[r²SCAN+D3(BJ)] C10H10O4Te2 (space group P-1): volume of the conventional unit cell (26 atoms) = 292.4 Å³, volume per atom = 11.25 Å³
[HSE06] Sr(N3)2 (space group Fddd): unit cell volume (Z = 8) = 853.4 Å³
[EAM (force field)] 4H-Au (space group P63/mmc): conventional cell volume (4 atoms) = 68.03 Å³
[r2SCAN] PbNb8O14 (space group Pbam): volume of the conventional unit cell = 568.1 Å³, number of formula units Z = 2
[PBE+U] HgCoAs2O7 (space group C2/c): cell volume V (44 atoms) = 689.5 Å³, volume per atom = 15.67 Å³
[WC] Sc2AlGaN4 (space group Cm): conventional cell volume = 163.5 Å³, number of formula units Z = 2
[HSE06] RbAgH2Br4 (space group I222): unit cell volume (16 atoms) = 472.7 Å³
[PBEsol] CePtPO (space group P4/nmm): unit cell volume (Z = 2) = 126.3 Å³, volume per atom = 15.79 Å³
[GFN1-xTB (tight binding)] Ge7C3 (space group Imm2): conventional cell volume (20 atoms) = 337.5 Å³
[SevenNet-l3i5 (machine-learned potential)] WCr2PtC (space group P4/mmm): conventional cell volume (Z = 1) = 62.83 Å³
[PBEsol] Be2Zn2STe3 (space group Pmm2): conventional cell volume = 181.6 Å³, number of formula units Z = 1
[r²SCAN+U] Cr2Ti5O13 (space group P-1): unit cell volume (Z = 2) = 413.6 Å³
[r²SCAN+U] AgCu3Cr4O12 (space group Im-3): volume of the unit cell (Z = 2) = 378.4 Å³
[PET-MAD-S 1.6 (machine-learned potential)] Si2GeSn (space group P3m1): unit-cell volume = 96.61 Å³, number of formula units Z = 1
[r²SCAN+rVV10] Sn(OH)Br (space group R3m): cell volume (hexagonal axes, Z = 3) = 237.4 Å³
[r²SCAN+D3(BJ)] InGaSeTe (space group P-3m1): cell volume = 238.9 Å³, number of formula units Z = 2
[r²SCAN+D3(BJ)] K2AuCuS2 (space group C2/m): volume of the unit cell = 332.6 Å³, number of atoms in the cell = 12
[MS-PBEl] CaLaPd2As2 (space group P-3m1): volume of the conventional unit cell = 132.2 Å³, number of atoms in the cell = 6, volume per atom = 22.04 Å³
[r2SCAN] CoAl5(BO3)6 (space group P321): unit cell volume = 474.0 Å³, number of atoms in the cell = 60
[MACE-MPA-0 (machine-learned potential)] Mg2CdSe2S (space group Cmc21): unit cell volume (Z = 4) = 643.5 Å³
[SevenNet-l3i5 (machine-learned potential)] LiAlZr2O6 (space group Pmm2): conventional cell volume (10 atoms) = 133.3 Å³, volume per atom = 13.33 Å³
[PET-OMat-S (machine-learned potential)] Ge3N4 (space group P31c): volume of the conventional unit cell = 357.6 Å³, number of formula units Z = 4
[PET-OMat-S (machine-learned potential)] Y3Ru (space group Pnma): cell volume = 428.5 Å³, number of atoms in the cell = 16
[r2SCAN] Rb5TlO4 (space group P-1): unit cell volume (20 atoms) = 447.4 Å³
[MACE-MPA-0 (machine-learned potential)] NiTa2O6 (space group Cmmm) (remark: not the ground state): unit cell volume (36 atoms) = 423.0 Å³
[EAM (force field)] TaMo (space group Cmmm): conventional cell volume = 200.6 Å³, number of formula units Z = 6
[r2SCAN] VCr3Ga2C2 (space group P3m1): volume of the conventional unit cell = 91.84 Å³, number of atoms in the cell = 8, volume per atom = 11.48 Å³
[r²SCAN+D3(BJ)] Ti3Te2 (space group I4/mmm): cell volume V (Z = 2) = 215.0 Å³, volume per atom = 21.50 Å³
[r2SCAN] Ca3CSe (space group R3c): unit-cell volume (hexagonal axes) = 732.9 Å³, number of atoms in the cell = 30, volume per atom = 24.43 Å³
[PET-OMat-S (machine-learned potential)] Ga3B2As4Sb (space group Imm2): unit cell volume = 409.9 Å³, number of atoms in the cell = 20
[MACE-MPA-0 (machine-learned potential)] Cu2SiSe2S (space group Cmc21): unit cell volume (Z = 4) = 482.1 Å³
[HISS] Au2Ag7 (space group P-31m): conventional cell volume = 158.8 Å³, number of atoms in the cell = 9